DFT results

| Compound | Space group | Case | Functional | Remark | Result |
|---|---|---|---|---|---|
| MnRhZn2 | Fm-3m | - | r2SCAN | - | formation energy -0.37 eV per atom |
| Pt6Zn5In | Immm, no. 71 | - | r2SCAN | - | plasma frequency 6.92 eV; rms Fermi velocity 11.9 ×10⁵ m/s; resistivity times mean free path 12.8 ×10⁻¹⁶ Ω m²; lowest plasma frequency 6.12 eV; highest plasma frequency 8.21 eV; resistivity times mean free path along best axis 9.10 ×10⁻¹⁶ Ω m² |
| KMo2(P2O7)2 | P-1, no. 2 | - | r2SCAN+U | - | shear modulus 33 GPa; Young's modulus 85 GPa |
| La2Cu3Ga4Al | P-4m2, no. 115 | - | r2SCAN | - | permittivity at 633 nm (ε1) -1.6; permittivity at 633 nm (ε2) 19 |
| GaGeO3 | P-31m, no. 162 | for T = 300 K | r2SCAN | - | median free path (heat carriers) 190 nm; median speed (heat carriers) 3.9 km/s; median lifetime (heat carriers) 41 ps |
| Ca2ScOsO6 | P21/c, no. 14 | - | r2SCAN | - | quadrupole coupling size (Sc) 3.77 MHz; highest NQR line (Sc) 0.797 MHz |
| orthorhombic Nd2TiO5 | - | - | r2SCAN | 4f levels left out | energy above hull 0.0 meV/atom; density 5.83 g/cm³ |
| In2Sn2Te5 | C2/m, no. 12 | - | r2SCAN+rVV10 | - | electron mass (at 10° from [10−1]) 0.17 m_e; electron mass (along b) 0.30 m_e; electron mass (at 9° from [101]) 0.65 m_e |